Computed values

Nb₂Ni₃Ir₃ [No. 47] | r2SCAN | unscreened Drude plasma frequency ħω_p 3.58 eV | minimum unscreened ħω_p over polarizations 3.41 eV | lowest bulk plasmon energy 14.47 eV | fraction of incident sunlight absorbed by an opaque specimen 37 % | luminous transmittance of a 10 nm thick film 9 % | hyperbolic spectral bandwidth Δ(ħω) 0.00 eV
glassy aluminum lanthanum oxide (Al₀.₅₄La₀.₄₆O₁.₅) | r2SCAN+rVV10 (remark: a learned potential made the glass; this method failed its lab check; its conductivities tend to be low) | thermal conductivity (Allen-Feldman, 300 K) 0.790 W/m·K | coefficient of thermal diffusivity at 300 K 0.364 mm²/s
zircon-type scandium orthovanadate [No. 141], conduction-band electrons | HSE06 + spin-orbit coupling | Seebeck coefficient α for a doping density of 1e+18/cm³ at 600 K -595 uV/K | Seebeck coefficient α for a doping density of 1e+19/cm³ at 600 K -398 uV/K | Seebeck coefficient α for a doping density of 1e+20/cm³ at 600 K -208 uV/K | Seebeck coefficient α for a doping density of 1e+21/cm³ at 600 K -68 uV/K
Nb4Ti3Mo2 [P-3m1] | r2SCAN+SOC | calculated energy band gap 0.0 eV
TaCuSi [No. 62] | r2SCAN | unscreened Drude plasma frequency ħω_p 2.27 eV | minimum unscreened ħω_p over polarizations 2.15 eV | lowest bulk plasmon energy 20.65 eV | fraction of incident sunlight absorbed by an opaque specimen 47 % | luminous transmittance of a 10 nm thick film 25 % | hyperbolic spectral bandwidth Δ(ħω) 0.00 eV
Nb₂PdAl₃ [No. 194] | r2SCAN | Vzz at the Nb nucleus -2.85 ×10²¹ V/m² | quadrupole asymmetry parameter for niobium 0.00 | magnitude of the Nb quadrupole coupling constant 22.1 MHz | max. NQR freq. (Nb) 3.68 MHz | Vzz at the Pd nucleus 5.91 ×10²¹ V/m² | quadrupole asymmetry parameter for palladium 0.00
TeOF2 [P21] | HSE06 | high-frequency dielectric constant ε∞ 2.99 | refractive index 1.73 | birefringence 0.053 | normal-incidence reflectivity from ε∞ 0.071 | αel 5.84 Å³ per formula unit
Cs₂PoCl₂Br₄ [No. 139], (101)-oriented surface, thickness t = 18.8 Å | HISS+SOC (remark: doubtful: it includes the strain energy of another functional's geometry) | surface energy per unit area 0.0 J/m2
Ni₅AuSn₆ [No. 148], 4 GPa | r2SCAN+rVV10+SOC | average volume per atom 17 A^3/atom
Ge₃SeS₂ [No. 11], As atom occupying a Ge lattice site, 2e site at (0.34, 0.25, 0.83), most favorable growth conditions for the defect | r2SCAN+rVV10 with HSE06 band edges (remark: further charges may be stable) | formation energy (charge +1, Fermi level at VBM) 0.46 eV | formation energy (charge 0, Fermi level at VBM) 1.10 eV | formation energy (charge -1, Fermi level at VBM) 1.69 eV
Sr4Au5Ge2 [P2/m] | r2SCAN | DOS at EF 0.39 per eV per atom
Cu2CdPbS2Se2 [C2] | HISS+SOC (remark: doubtful) | calculated energy band gap 0.6 eV
C₁₀H₁₂N₂ [No. 9] | r2SCAN+rVV10 shifted to the HSE06 gap | photon energy hν at the 1 per micron onset of direct absorption 3.84 eV | calculated onset–gap separation (E_onset − E_gap) 0.00 eV | photon energy hν at the 10 per micron onset of direct absorption 3.92 eV | absorption coefficient at 589 nm from direct transitions 0.00 per μm | η_max of an ideal 0.5 μm thick solar cell (direct transitions only) 0.2 %
BaCu₃Te₃ [No. 176] | r2SCAN+rVV10 | magnitude of the Cu quadrupole coupling constant 3.19 MHz | max. NQR freq. (Cu) 1.79 MHz | Vzz at the Te nucleus 13.6 ×10²¹ V/m² | quadrupole asymmetry parameter for tellurium 0.71
Zr3GeN [Cmcm] | r2SCAN | (1/ρ)(dρ/dT) at 300 K 0.39 % per K | 77 K resistivity 4.2 uOhm cm | 8 nm wire resistivity at 300 K along the best of three axes 29 uOhm cm | current-weighted average electron MFP ⟨ℓ⟩ at 300 K 5.6 nm | Drude relaxation time at 300 K 13 fs | electronic thermal conductivity from the Wiedemann–Franz law at 300 K 20 W/m·K
Zr₄NbGa₃ [No. 140], (101)-oriented surface, thickness t = 11.7 Å | PET-OMat-S (machine-learned potential) | surface energy per unit area 1.7 J/m2
Cs₂RbNp₃O₁₂ [No. 166] | r2SCAN | average volume per atom 19 A^3/atom
Rb4Sr2TiAs4 [Cc] | r2SCAN+rVV10 | 4p orbital population per Rb atom (occupied states) 6.0 | occupied Rb 4p band center relative to the valence band maximum -11.86 eV | 3d orbital population per Ti atom (occupied states) 2.7 | occupied Ti 3d band center relative to the valence band maximum -1.18 eV | 4s orbital population per As atom (occupied states) 1.7 | occupied As 4s band center relative to the valence band maximum -9.11 eV
zinc-blende GeSi [F-43m], In on Si's site | the study of a defect (r2SCAN, against HSE06's band edges) | ΔEf of the defect at midgap under optimal growth conditions for its formation 0.75 eV
Ca₂CrF₆ [No. 136] | r2SCAN+U | site-resolved magnetic moment (Cr) 3.17 μB
Y₄Cu₂AuSb₈ [No. 121] | r2SCAN | average imaginary part of the interband relative permittivity (800–2500 nm) 19
Cu₂ZnSiSeS₃ [No. 8] | HSE06 | calculated minimum direct band gap 2.28 eV
CaMgIr₄ [No. 216] | r2SCAN | shear modulus 65.5 GPa | E-modulus 177 GPa | Poisson ratio (ν) 0.35 | density 13.5 g/cm³ | bulk modulus under hydrostatic loading 194 GPa | universal anisotropy factor AU 0.72
Ca₂Mg₂As₃ [No. 12] | HSE06 | calculated energy band gap 1.0 eV
PdNi₂Al₃ [No. 123], (110)-oriented surface, thickness t = 4.1 Å | HSE03 | D(E) averaged from about 0.2 eV below to about 0.2 eV above EF 0.450 states/eV per atom
HgMnGa₄S₈ [No. 81] | r2SCAN | in-plane (ab) hole effective mass 5.8 m0 | hole effective mass along the c axis 7.6 m0
Cs₂KLaBr₆ [No. 14] | HSE06 | calculated minimum direct band gap 5.86 eV | calculated energy gap including spin-orbit interaction 5.69 eV | calculated minimum vertical band gap in the presence of SOC 5.69 eV
HfPt₁₂In₃ [No. 123] | r2SCAN | quadrupole asymmetry parameter for hafnium 0.00
K₂PmPuO₆ [No. 225] | HSE06 (remark: 4f levels left out) | calculated energy band gap 3.3 eV
In₂Ti₂O₇ [No. 12], p-type transport | r2SCAN + spin-orbit coupling | Seebeck coefficient α for a doping density of 1e+18/cm³ at 300 K 760 uV/K | Seebeck coefficient α for a doping density of 1e+19/cm³ at 300 K 561 uV/K | Seebeck coefficient α for a doping density of 1e+20/cm³ at 300 K 365 uV/K | Seebeck coefficient α for a doping density of 1e+21/cm³ at 300 K 179 uV/K
NaAg₅Br₈ [No. 82] | r2SCAN+rVV10 | Ag 4d projected DOS at the Fermi level (states/eV per Ag atom) 0.65 | Br 4p projected DOS at the Fermi level (states/eV per Br atom) 0.80
CaV₃Sb₄ [No. 69], (111)-oriented surface, outermost layer Sb, subsurface Ca, Sb and V and, on the other side, outermost layer VSb, subsurface Sb | r2SCAN | surface energy γ̄ (mean of top and bottom surfaces) 0.81 J/m2 | mean tensile surface stress τ (in-plane average) 0.7 N/m